DFT results

tetragonal MoPd₆Au (P4/mmm, no. 123) / DFT-r2SCAN / mean Bader charge (Mo): 1.12 e / mean Bader charge (Pd): -0.15 e / mean Bader charge (Au): -0.23 e
TiIrP (Pnma) / DFT-r2SCAN / mean Bader charge (Ti): 1.49 e / mean Bader charge (Ir): -0.82 e / mean Bader charge (P): -0.67 e
YMnRuSi2 (I-4m2) / DFT-r2SCAN / mean Bader charge (Y): 1.72 e / mean Bader charge (Mn): 0.37 e / mean Bader charge (Ru): -1.10 e / mean Bader charge (Si): -0.50 e
monoclinic La₂YbNbO₆ (P2₁/c, no. 14) / DFT-r2SCAN / mean Bader charge (La): 2.07 e / mean Bader charge (Yb): 1.74 e / mean Bader charge (Nb): 2.41 e / mean Bader charge (O): -1.38 e
trigonal Hf₂Ni₆Ga (P-3m1, no. 164) / DFT-r2SCAN / mean Bader charge (Hf): 1.69 e / mean Bader charge (Ni): -0.57 e / mean Bader charge (Ga): 0.02 e
monoclinic LaAgSn₂Te₄ (P2/m, no. 10) / r²SCAN+rVV10 / mean Bader charge (Ag): 0.26 e / mean Bader charge (La): 1.68 e / mean Bader charge (Sn): 0.74 e / mean Bader charge (Te): -0.86 e
monoclinic RbNaAuAs (P2₁/m, no. 11) / r²SCAN+rVV10 / mean Bader charge (Rb): 0.73 e / mean Bader charge (Na): 0.82 e / mean Bader charge (Au): -0.51 e / mean Bader charge (As): -1.03 e
triclinic C₁₁H₈Fe₂O₇S₂ (P-1, no. 2) / r²SCAN+rVV10 / mean Bader charge (Fe): 0.80 e / mean Bader charge (H): 0.06 e / mean Bader charge (C): 0.62 e / mean Bader charge (O): -1.18 e / mean Bader charge (S): -0.30 e
orthorhombic Mg₈Rh₂Ag (Cmmm, no. 65) / DFT-r2SCAN / mean Bader charge (Mg): 1.42 e / mean Bader charge (Rh): -3.94 e / mean Bader charge (Ag): -3.52 e
triclinic K₂Mo₄O₁₃ / DFT-r2SCAN / mean Bader charge (K): 0.91 e / mean Bader charge (Mo): 2.77 e / mean Bader charge (O): -0.99 e
triclinic C₅H₁₃KN₂O₉P₂ (P-1, no. 2) / r²SCAN+rVV10 / mean Bader charge (K): 0.89 e / mean Bader charge (C): 0.33 e / mean Bader charge (P): 3.63 e / mean Bader charge (O): -1.43 e / mean Bader charge (N): -1.35 e / mean Bader charge (H): 0.44 e
tetragonal LaCu₂Sb₂O₄S₂ (I4/mmm, no. 139) / r²SCAN+rVV10 / mean Bader charge (La): 2.15 e / mean Bader charge (Cu): 0.56 e / mean Bader charge (Sb): 1.91 e / mean Bader charge (O): -1.33 e / mean Bader charge (S): -0.88 e
Pd5AlP (P4/mmm) / DFT-r2SCAN / mean Bader charge (Pd): -0.35 e / mean Bader charge (Al): 1.72 e / mean Bader charge (P): 0.03 e
tetragonal SrMg₂Ni₂ (I4/mmm, no. 139) / DFT-r2SCAN / mean Bader charge (Sr): 1.30 e / mean Bader charge (Mg): 1.34 e / mean Bader charge (Ni): -1.99 e
tetragonal Mn₂PtGe (P4/mmm, no. 123) / DFT-r2SCAN / mean Bader charge (Mn): 0.78 e / mean Bader charge (Pt): -1.27 e / mean Bader charge (Ge): -0.29 e
Rb6O(PO4)Cl (F-43m) / DFT-r2SCAN / mean Bader charge (Rb): 0.83 e / mean Bader charge (P): 3.83 e / mean Bader charge (O): -1.58 e / mean Bader charge (Cl): -0.88 e
monoclinic Rb₂YBiSe₄ (P2/m, no. 10) / r²SCAN+rVV10 / mean Bader charge (Rb): 0.79 e / mean Bader charge (Y): 1.98 e / mean Bader charge (Bi): 1.20 e / mean Bader charge (Se): -1.19 e
Sr2CoPdIn4 (Amm2) / DFT-r2SCAN / mean Bader charge (Sr): 1.35 e / mean Bader charge (Co): -0.52 e / mean Bader charge (Pd): -1.06 e / mean Bader charge (In): -0.28 e
SrLuAuSe3 (P21/m) / r²SCAN+rVV10 / mean Bader charge (Sr): 1.52 e / mean Bader charge (Lu): 1.91 e / mean Bader charge (Au): -0.19 e / mean Bader charge (Se): -1.08 e
orthorhombic Pd₄Zn (Fdd2, no. 43) / DFT-r2SCAN / mean Bader charge (Pd): -0.14 e / mean Bader charge (Zn): 0.57 e
monoclinic Ag₂Zn₇Ga₂ (C2/m, no. 12) / DFT-r2SCAN / mean Bader charge (Ag): -0.36 e / mean Bader charge (Zn): 0.12 e / mean Bader charge (Ga): -0.08 e
NaLa3SiS7 (P63) / DFT-r2SCAN / mean Bader charge (Na): 0.82 e / mean Bader charge (La): 1.96 e / mean Bader charge (Si): 2.71 e / mean Bader charge (S): -1.34 e
monoclinic AgB₂AsO₆ (C2/c, no. 15) / r²SCAN+rVV10 / mean Bader charge (Ag): 0.66 e / mean Bader charge (B): 2.45 e / mean Bader charge (As): 2.82 e / mean Bader charge (O): -1.40 e
T′-samarium cuprate / r²SCAN+U / mean Bader charge (Sm): 2.17 e / mean Bader charge (Cu): 1.05 e / mean Bader charge (O): -1.35 e
orthorhombic Sr₂YAlTe₅ (Cmc2₁, no. 36) / r²SCAN+rVV10 / mean Bader charge (Sr): 1.50 e / mean Bader charge (Y): 1.86 e / mean Bader charge (Al): 1.97 e / mean Bader charge (Te): -1.37 e
MgTiIrCu (F-43m) / DFT-r2SCAN / mean Bader charge (Mg): 1.60 e / mean Bader charge (Ti): 1.47 e / mean Bader charge (Ir): -2.38 e / mean Bader charge (Cu): -0.69 e
monoclinic RbTl₂BSe₃ (P2₁/m, no. 11) / r²SCAN+rVV10 / mean Bader charge (Rb): 0.81 e / mean Bader charge (Tl): 0.50 e / mean Bader charge (B): 0.94 e / mean Bader charge (Se): -0.92 e
monoclinic Ni₃PtO₂(BO₃)₂ (C2/m, no. 12) / r²SCAN+U / mean Bader charge (Ni): 1.38 e / mean Bader charge (Pt): 1.60 e / mean Bader charge (B): 2.41 e / mean Bader charge (O): -1.32 e
orthorhombic silver copper sulfide (Fddd, no. 70) / DFT-r2SCAN / mean Bader charge (Ag): 0.40 e / mean Bader charge (Cu): 0.40 e / mean Bader charge (S): -0.80 e
Mg2Ag5Al5 (Pmmm) / DFT-r2SCAN / mean Bader charge (Mg): 1.60 e / mean Bader charge (Ag): -1.25 e / mean Bader charge (Al): 0.61 e
zircon-type erbium phosphate / DFT-r2SCAN / mean Bader charge (Er): 2.31 e / mean Bader charge (P): 3.89 e / mean Bader charge (O): -1.55 e
cubic Ti₆IrAu (Pm-3, no. 200) / DFT-r2SCAN / mean Bader charge (Ti): 0.92 e / mean Bader charge (Ir): -2.98 e / mean Bader charge (Au): -2.52 e